HSE06 hybrid DFT gives orthorhombic Fe2Ir [Cmcm] (remark: not the ground state; doubtful) a magnetic moment of 2.29 μB/atom.